DFT results

r2SCAN+rVV10 predicts that the (111) surface plane of K2MgCl4 (space group Fd-3m) has a γ_surf of 0.33 J/m².
DFT (r2SCAN) gives the (10-10) surface plane of Rb2NaRhCl6 (space group P-3m1) (18.0 Å film) a γ_surf of 0.13 J/m².
DFT (r2SCAN) gives the (110) surface plane of Li4Ba3As4 (space group Immm) a γ_surf of 0.55 J/m².
DFT (r2SCAN) predicts that the (021) surface plane of K2U3O8(IO3)4 (space group P-1) has a γ_surf of 0.30 J/m².
DFT (r2SCAN) gives the (100) surface plane of Ba2Ca(O2)3 (space group C2/c) a γ_surf of 0.29 J/m².
DFT (r2SCAN) predicts that the (100) surface plane of α-lithium alanate (space group P2_1/c) has a γ_surf of 0.22 J/m².
DFT (r2SCAN) gives the (111) surface plane of fcc strontium a γ_surf of 0.38 J/m².
DFT (r2SCAN) gives the (001) surface plane of La2SnTe (space group P4/mmm) a γ_surf of 0.57 J/m².
DFT (r2SCAN) predicts that the (0001) surface of NiAs-type AlP (space group P63/mmc) (ending in half a plane of P over Al) has a γ_surf of 1.09 J/m².
DFT (r2SCAN) gives the (001) surface plane of Mo3Pt2N (space group P4_132) (6.8 Å film) a γ_surf of 2.82 J/m².
DFT (r2SCAN) gives the (101) surface of Cd2SnO4 (space group Pbam) a γ_surf of 1.12 J/m².
DFT (PBEsol) predicts that the (102) surface plane of Y16PdAl15O48 (space group P-1) has a γ_surf of 1.55 J/m².